Calculated properties

Calculations on N on S's site in MgHgCd2S4 (I-42m) (in the growth that favours it most) with r²SCAN+rVV10 with HSE06 band edges yield a formation energy ΔEf with the Fermi level at the center of the bandgap of 3.85 eV.